DFT results

When a (001) slab of Na2SrTeI2 (P4/nmm, No. 129) is calculated with r2SCAN+rVV10, the surface semilocal electron affinity is 2.53 eV and the surface semilocal ionisation energy is 4.70 eV.
We ran r2SCAN+rVV10 on a (0001) slab of TlAsO3 (R-3, No. 148) and found that its surface semilocal electron affinity is 2.50 eV and its surface semilocal ionisation energy is 5.32 eV.